Simulation summary

According to PET-MAD-S 1.6+D3(BJ) (machine-learned potential), trigonal ordered HfPtS₁.₅Se₂.₅ in P3m1 (remark: without LO-TO splitting) has a highest-frequency Γ mode without LO–TO splitting of 320 cm⁻¹.
According to r2SCAN+rVV10, cubic AuBa₂P in Fm3̄m (remark: without LO-TO splitting) has a highest-frequency Γ mode without LO–TO splitting of 148 cm⁻¹.
According to r2SCAN+U, orthorhombic F₇KVZr in Pnna (remark: without LO-TO splitting) has a highest-frequency Γ mode without LO–TO splitting of 602 cm⁻¹.
At the r2SCAN+D3(BJ) level, monoclinic C₂H₉N₄Te₄P in Cc (at 2.5 GPa) (remark: without LO-TO splitting) shows a highest-frequency Γ mode without LO–TO splitting of 3536 cm⁻¹.
At the DFT (PBEsol) level, monoclinic CdCu₂S₂SiTe₂ in C2 (uniaxially strained by +1% along [001]) (remark: without LO-TO splitting) shows a highest-frequency Γ mode without LO–TO splitting of 458 cm⁻¹.
According to GFN1-xTB (tight binding), rhombohedral AlAs₄BGa₂ in R3m (remark: without LO-TO splitting) has a highest-frequency Γ mode without LO–TO splitting of 588 cm⁻¹.
According to DFT (PBEsol), monoclinic calcium pyroantimonate in C2/m (remark: without LO-TO splitting) has a highest-frequency Γ mode without LO–TO splitting of 818 cm⁻¹.
According to DFT (r2SCAN), hexagonal Cu₂Th in P6/mmm (remark: without LO-TO splitting) has a highest-frequency Γ mode without LO–TO splitting of 193 cm⁻¹.